SrCa2BiN (space group P4/mmm), V on Ca's site by r2SCAN+rVV10 with HSE06 band edges (remark: further charges may be stable) => (+/2+) defect level above the top of the valence band 0.34 eV, (+/2+) defect level below the bottom of the conduction band 0.49 eV, (0/+) defect level above the top of the valence band 0.58 eV, (0/+) defect level below the bottom of the conduction band 0.25 eV
monoclinic Ca5MgTe6 (calcium magnesium telluride) (space group C2/m) by r2SCAN+rVV10 => Te rms displacement from equilibrium along a, ⟨u_a²⟩^(1/2), at 298 K 0.102 Å, rms displacement of Te along the b axis at 298 K 0.101 Å, rms displacement of Te along c at 298 K 0.102 Å
trigonal CaMnSnBr6 (calcium manganese tin bromide) (space group P-31c) by r2SCAN+U+rVV10 => density of states effective mass for electrons 1.1 m₀, Nc at room temperature 2.9e+19 per cm³, energy difference from the first conduction band to the next with the same spin 0.23 eV, mh* 1.3 m₀, hole DOS mass mdh 2.3 m₀, Nv at room temperature 8.7e+19 per cm³
orthorhombic Ba4Au3Al intermetallic (space group Pmm2) by r2SCAN => incompressibility 28 GPa
monoclinic Hf2ZrV2Se10 (hafnium zirconium vanadium selenide) (space group C2/m) by PBEsol+DMFT => maximum long-time d-shell magnetic moment in the paramagnetic phase 1.187 μB, max. d-shell μ_inst 2.046 μB, ratio of the quasiparticle effective mass to the band mass 1.921
monoclinic Cu2CdSnSe2S2 (space group C2), substitutional N impurity at the S site (N_S), growth conditions giving the lowest defect formation energy by r2SCAN with HSE06 band edges => energy of defect formation with the Fermi level at the gap centre 2.94 eV
Ca3Th2PuP6 (space group C2/m) by r2SCAN+rVV10 => average QTAIM charge of Ca 1.46 e, average QTAIM charge of Th 2.08 e, average QTAIM charge of Pu 1.70 e, average QTAIM charge of P -1.70 e
monoclinic YFe3Al9 intermetallic (space group C2/m) by r2SCAN => unscreened plasma frequency 3.28 eV, r.m.s. Fermi speed 4.40 ×10⁵ m/s, electrical resistivity times electron MFP 22.6 ×10⁻¹⁶ Ω m², ωp,min 3.00 eV, ħω_p (max) 3.70 eV, ρ0λ along the best axis 17.6 ×10⁻¹⁶ Ω m²
MnNi4 (space group Immm) by PBEsol => plasma frequency of the majority-spin carriers 3.3 eV, majority-spin density of states at the Fermi level 0.71 per eV per atom, λep for majority-spin carriers 0.54, majority-spin transport electron-phonon coupling constant 0.50, ωp for minority-spin electrons 2.6 eV, Fermi-level DOS of minority-spin electrons 0.89 per eV per atom
CsAgSi2 (space group P42/mmc) by vdW-DF2 => cell volume per atom 52 Å³ per atom
non-crystalline Ga–Ge–Te (19 at.% Ga, 24 at.% Ge and 57 at.% Te) by r2SCAN+rVV10 (remark: a learned potential made the glass) => mass density 5.358 g/cc, E 26.345 GPa, mean coordination number (MCN) 3.057, mean bond distance 2.684 Å, formation energy relative to the pure elements -0.108 eV atom⁻¹
tetragonal Fe4Pt5Ni intermetallic (space group P4/mmm), at 1.5 GPa by PBEsol => density of states within about 0.2 eV of the Fermi energy 0.887 states/eV per atom, spin polarization P close to the Fermi level -27.88 %, largest on-site spin moment 2.838 μB
tetragonal Zr2RuPtSb2 (zirconium ruthenium platinum antimonide) (space group I-42d), evaluated at temperature T = 300 K by r2SCAN => lattice thermal conductivity along the a axis within a single 100 nm grain 6.7 W/mK, lattice thermal conductivity along the b axis within a single 100 nm grain 6.7 W/mK, intragranular κ_lat along the c axis (grain size 100 nm) 5.8 W/mK
orthorhombic Ti2BC (space group Amm2) by r2SCAN => formation energy -0.8 eV atom⁻¹
Ba2ZrS4(001) grown on YCuO2(10-10) by r2SCAN+rVV10 with HSE06 band edges => valence band offset Ev(Ba2ZrS4) − Ev(YCuO2) 0.270 eV, conduction band offset Ec(Ba2ZrS4) − Ec(YCuO2) -2.30 eV
orthorhombic Zn2(NH2)F3 (space group Pmn2_1) by r2SCAN => ρ 3.73 g/cc, energy relative to the most stable decomposition products 16 meV/atom, E_coh per atom 3.50 eV atom⁻¹
rhombohedral tristrontium tungstate (space group R-3), substitutional vanadium impurity at the W site, crystallographic site 3a located at 0, 0, 0 by DD-RSH-CAM (remark: further charges may be stable) => (-/+) defect level above the top of the valence band 2.77 eV, (-/+) defect level below the bottom of the conduction band 3.59 eV, (2-/-) defect level above the top of the valence band 3.70 eV, (2-/-) defect level below the bottom of the conduction band 2.66 eV
tetragonal ScFeRh14 intermetallic (space group P4/mmm) by r2SCAN => cell volume per atom 14 Å³ per atom
monoclinic bismuth metasilicate (space group C2/c), conduction electrons by HSE06 with spin–orbit coupling => Seebeck coefficient (1e+18 cm⁻³ doping, 900 K) -720 μV/K, Seebeck coefficient (1e+19 cm⁻³ doping, 900 K) -521 μV/K, Seebeck coefficient (1e+20 cm⁻³ doping, 900 K) -324 μV/K, Seebeck coefficient (1e+21 cm⁻³ doping, 900 K) -132 μV/K
non-crystalline Hf0.56Y0.34Ta0.1Ox by r2SCAN+rVV10 (remark: a learned potential made the glass) => mass density 8.00 g/cc
rhombohedral SrRh2PdGa4 intermetallic (space group R-3m) by r2SCAN => CIELAB lightness L* 78, CIELAB a* 3, CIELAB yellow-blue coordinate b* 10, chroma (C*ab) 11
hexagonal AgCuAl2O4 (silver copper aluminum oxide) (space group P-6m2), conduction electrons by HSE06 with spin–orbit coupling => Seebeck coefficient (1e+18 cm⁻³ doping, 900 K) -632 μV/K, Seebeck coefficient (1e+19 cm⁻³ doping, 900 K) -434 μV/K, Seebeck coefficient (1e+20 cm⁻³ doping, 900 K) -240 μV/K, Seebeck coefficient (1e+21 cm⁻³ doping, 900 K) -76 μV/K
tetragonal MgPt7Ge2 (magnesium platinum germanide) (space group I4/mmm) by r2SCAN => Im ε_inter at ħω = 3 eV 13, Im ε_inter at ħω = 5 eV 6.3
tetragonal Zr2Ti5NbCo2 intermetallic (space group P4/mbm) by r2SCAN => Im ε_inter at ħω = 0.5 eV 95, Im ε_inter at ħω = 0.75 eV 66, Im ε_inter at ħω = 1 eV 52, Im ε_inter at ħω = 1.25 eV 39, Im ε_inter at ħω = 1.5 eV 31, Im ε_inter at ħω = 2 eV 27
LiBr(110)/BiO2(100) interface by r2SCAN+rVV10 => ideal work of separation (W_sep) 0.196 J m-2, shortest interatomic distance across the interface 3.26 Å, interface dipole potential step ΔV -0.0275 eV
C13H9NO4 (space group P-1) by r2SCAN+rVV10 => nearest-neighbour C–H distance 1.08 Å, nearest-neighbour O–N distance 1.24 Å, nearest-neighbour C–O distance 1.34 Å, shortest C–C distance 1.35 Å
SrSnVO5 (space group C2/c) by r2SCAN+U => occupation n_2p per O atom 5.0, centroid of the occupied O 2p PDOS (E_VBM = 0) -4.19 eV
tetragonal Zr8Au intermetallic (space group I4/mmm) by rev-vdW-DF2 => density of states within about 0.2 eV of the Fermi energy 1.358 states/eV per atom
rhombohedral Bi2ScAlO6 (bismuth scandium aluminum oxide) (space group R3), (0001)-plane biaxial strain: +0.75% by N12-SX => calculated direct gap Eg,dir 4.356 eV
orthorhombic NiIrO4 (nickel iridium oxide) (space group Cmmm) by Meep, on r2SCAN => wire grid polarizer contrast ratio at 248 nm 16.3 dB, WGP transmittance at 248 nm 54 %
tetragonal BaZn2In2 intermetallic (space group I4/mmm) by r2SCAN => average QTAIM charge of Ba 1.24 e, average QTAIM charge of Zn -0.22 e, average QTAIM charge of In -0.40 e
orthorhombic CuZnRhO4 (copper zinc rhodium oxide) (space group Imma) by HSE06 => calculated min. direct gap 0.05 eV